compound  space group  functional  visible light transmittance of a 10 nm film [%]  energy width ΔE of the hyperbolic window [eV]  ⟨ε2^inter⟩ (800–2500 nm)
Y5Ta2O12  C2/m  r2SCAN meta-GGA  97  1.04  0.01
Y3P2Se  P-3m1  r2SCAN meta-GGA  65  0.15  9.3